Q: What does r2SCAN + SOC give for hole transport in Ba₃Ga₂Ge₄O₁₄ (P321) (remark: The holes are so heavy that they may hop rather than move in bands, which the calculation assumes)?
A: The thermopower at room temperature for a doping level of 1e+18 cm⁻³ is 744 uV/K, the thermopower at room temperature for a doping level of 1e+19 cm⁻³ is 546 uV/K, the thermopower at room temperature for a doping level of 1e+20 cm⁻³ is 349 uV/K and the thermopower at room temperature for a doping level of 1e+21 cm⁻³ is 162 uV/K.

Task: estimate the r2SCAN+rVV10 result for Cs2TcI2Br4 (I4/mmm).
Answer: mean local plus induced spin moment per Tc atom 3 μ_B

Task: estimate the r²SCAN result for the (10-10) face of Fe₃Pt (P6₃/mmc) (slab thickness = 11.2 Å).
Answer: work function φ 4.78 eV

Q: What does r2SCAN+rVV10 give for KZnAsSe₃ (P2₁/m)?
A: The Zn NQCC (absolute value) is 3.46 MHz, the highest Zn NQR frequency is 0.979 MHz, the principal component of the electric field gradient at the arsenic site is -9.64 ×10²¹ V/m², the η of the EFG at As is 0.05, the As NQCC (absolute value) is 72.5 MHz and the highest As NQR frequency is 36.2 MHz.

Q: What does r2SCAN+rVV10 give for NiCoMoS₄ (P4₁22)?
A: The density ρ is 5.26 g/cc, the energy above the convex hull of competing phases is 123 meV/atom, the cohesive energy per atom is 4.62 eV per atom and the density of states at the Fermi level is 0.45 per eV per atom.

Task: estimate the r2SCAN + SOC result for hole transport in lithium tellurate (P4₁22) (remark: The holes are so heavy that they may hop rather than move in bands, which the calculation assumes).
Answer: thermopower at 600 K for a doping level of 1e+18 cm⁻³ 829 uV/K, thermopower at 600 K for a doping level of 1e+19 cm⁻³ 630 uV/K, thermopower at 600 K for a doping level of 1e+20 cm⁻³ 432 uV/K and thermopower at 600 K for a doping level of 1e+21 cm⁻³ 236 uV/K

Task: estimate the r²SCAN result for YScHf₂N₄ (Imma).
Answer: reflectance trough wavelength 470 nm and dip reflectivity R_dip 1 %

Task: estimate the r²SCAN result for BiGaCr₂S₆ (P2₁/m) (at 600 kelvin).
Answer: ω at 50% κ_ph accumulation 77 cm-1 and ω at 90% κ_ph accumulation 162 cm-1

Task: estimate the a learned potential result for amorphous As42Ga8Se39.5Te10.5.
Answer: density ρ 4.582 g/cc, atom density 33.799 atoms/nm³ and average coordination 2.642

Task: estimate the rVV10 result for a two-dimensional crystal of vanadium(IV) selenide (P-6m2) (4-layer).
Answer: energy of cleavage 0.46 J m⁻²

Task: estimate the r2SCAN+rVV10 result for AlF₃(01-12) [R-3c] on top of BAs(110) [F-43m].
Answer: work of separation 0.680 J m⁻², shortest interfacial contact distance 1.52 angstrom and dipole potential step across the interface 0.592 eV

Q: What does r²SCAN give for AuCu3-type LuGa₃?
A: The Ga 4p orbital occupancy per atom is 1.9 and the E_F-referenced center of mass of the occupied Ga 4p partial DOS is -3.62 eV.

Q: What does r²SCAN give for LiCaPdF6 (P42nm)?
A: The closest Pd–F contact distance is 1.93 angstrom, the closest Li–F contact distance is 1.99 angstrom and the closest Ca–F contact distance is 2.18 angstrom.

Task: estimate the r²SCAN result for SrPtWO₆ (P312).
Answer: lattice vibrational free energy at 50 K 67 meV/atom, lattice vibrational free energy at 100 K 64 meV/atom, lattice vibrational free energy at 200 K 53 meV/atom, lattice vibrational free energy at 298 K 35 meV/atom, lattice vibrational free energy at 600 K -56 meV/atom and lattice vibrational free energy at 1000 K -233 meV/atom

Q: What does r²SCAN give for Ti6PdN (P-1)?
A: The unscreened Drude plasma energy is 2.34 eV, the unscreened plasma energy (minimum over polarisation directions) is 1.95 eV, the first (lowest) plasmon energy is 15.88 eV, the localized surface plasmon resonance quality factor −ε_1/ε_2 at 633 nm is 0.07, the opaque-surface solar absorptance α_sol is 41 % and the VLT (10 nm film) is 22 %.

Task: estimate the r²SCAN result for In₄C₃ (R-3m).
Answer: E_f 0.89 eV per atom